rubidium gold bromide Rb2AuBr (R-3m, no. 166) by GAM => conventional cell volume (hexagonal axes) 537.6 Å³, number of atoms in the cell 12
Ti2CBi2 (R-3m, no. 166) by vdW-DF-cx => cell volume V (hexagonal axes) 293.2 Å³, number of formula units Z 3
NiCo2CuSn2 (Immm) by PET-OMat-S (machine-learned potential) => unit-cell volume 175.7 Å³, number of formula units Z 2
mercury cadmium telluride Hg3CdTe4 (P-43m, no. 215) by HSE06+D3 => conventional cell volume 267.5 Å³, number of formula units Z 1
Ti2Te5Se (Pm, no. 6) by r²SCAN+D3(BJ) => unit cell volume 207.7 Å³, number of formula units Z 1
titanium ruthenium platinum silicide Ti4RuPtSi4 (C2/m, no. 12) by TM => volume of the conventional unit cell 293.3 Å³, number of formula units Z 2
potassium rhodium selenide KRhSe2 (R-3m, no. 166) by hybrid DFT (HSE06) => cell volume (hexagonal axes) 273.0 Å³, number of atoms in the cell 12, volume per atom 22.75 Å³
Pb2CdSTe2 (I4/mmm, no. 139) by DFT (r2SCAN) => conventional cell volume (12 atoms) 376.9 Å³
Sn4S5Se3 (P3m1, no. 156) by DFT-LDA => unit cell volume 273.1 Å³, number of formula units Z 1
C7H8ClNO (P21/c) by r²SCAN+rVV10 => cell volume 709.9 Å³, number of atoms in the cell 72
Ru-Ir compound RuIr7 (Fm-3m, no. 225) by mBEEF => volume of the conventional unit cell 433.4 Å³, number of atoms in the cell 32
AgBI4 (I-4, no. 82) by r²SCAN+rVV10 => unit cell volume (Z = 2) 418.3 Å³
lithium gold rhenium oxide LiAuRe2O8 (I-4, no. 82) by DFT (PBEsol) => unit cell volume 313.3 Å³, number of atoms in the cell 24, volume per atom 13.06 Å³
Mn2Hf2CSi2 (I4/mmm, no. 139) by hybrid DFT (HSE06) (remark: doubtful) => unit cell volume 212.7 Å³, number of atoms in the cell 14
lithium titanium cobalt carbide LiTiCo6C2 (P4/mmm, no. 123) by DFT (r2SCAN) (remark: doubtful) => volume of the conventional unit cell (10 atoms) 106.2 Å³
bixbyite Ti2O3 (Ia-3, no. 206) by r²SCAN+U => volume of the unit cell (Z = 16) 884.8 Å³, volume per atom 11.06 Å³
AlGa5N5P (P1, no. 1) by PET-OMat-S+D3(BJ) (machine-learned potential) => cell volume 151.2 Å³, number of formula units Z 1, volume per atom 12.60 Å³
TiVSn (Pnma) by DFT (r2SCAN) => unit cell volume 210.5 Å³, number of atoms in the cell 12
Fe-Co-Ni compound Fe5CoNi2 (Cmm2, no. 35) by DFT (PBEsol) => unit cell volume (Z = 2) 173.5 Å³, volume per atom 10.84 Å³
AlPO4 (Amm2, no. 38) by DFT (PBE) => unit cell volume (36 atoms) 763.6 Å³
ruthenium silicide Ru3Si (Fm-3m, no. 225) by SCAN+rVV10 => volume of the conventional unit cell (Z = 4) 212.6 Å³
PdPb2 (I4/mcm) by PET-OMat-S (machine-learned potential) => cell volume V (Z = 4) 293.9 Å³
tetragonal scheelite BiVO4 by DFT (r2SCAN) => cell volume (Z = 4) 305.8 Å³
α-Cr by DFT (PBEsol) (remark: doubtful) => unit cell volume 22.22 Å³, number of atoms in the cell 2, volume per atom 11.11 Å³
CdZnSc4O8 (F-43m) by DFT (PBEsol) => volume of the conventional unit cell 693.4 Å³, number of formula units Z 4
W-Ta compound W3Ta (P4/mmm, no. 123) by TM => unit cell volume (Z = 1) 65.06 Å³, volume per atom 16.26 Å³
Co (Fm-3m, no. 225) by DFT (PBE) => cell volume V 43.61 Å³, number of atoms in the cell 4, volume per atom 10.90 Å³
indium tin telluride InSn2Te3 (P-3m1, no. 164) by DFT (r2SCAN) => cell volume (Z = 1) 189.0 Å³
Ti2Pt2InSb (I-42d) by hybrid DFT (HSE06) => unit cell volume 469.9 Å³, number of formula units Z 4, volume per atom 19.58 Å³
Mg4TlBi3 (P4/mmm) by DFT (r2SCAN) => cell volume (8 atoms) 249.4 Å³
LuAsO3 (Pnma, no. 62) by r²SCAN+rVV10 => cell volume 260.2 Å³, number of atoms in the cell 20
Sc-Rh-Zn compound Sc3RhZn2 (P4/mmm, no. 123) by hybrid DFT (HSE06) => volume of the unit cell 108.5 Å³, number of formula units Z 1, volume per atom 18.08 Å³